P replacing Te (site 3 of 3) in monoclinic ZrTe3 (P21/m, #11) (1 in 24) was studied in r2SCAN meta-GGA (remark: doubtful: it includes the strain energy of another functional's geometry), where its substitutional energy equals 1.5 eV.
SrCaZnBi2 (Cmc21) was studied in r²SCAN+rVV10, where its average Bader volume of Sr equals 22.4 Å^3, its average Bader volume of Ca equals 14.8 Å^3, its average Bader volume of Zn equals 20.1 Å^3 and its average Bader volume of Bi equals 48.3 Å^3.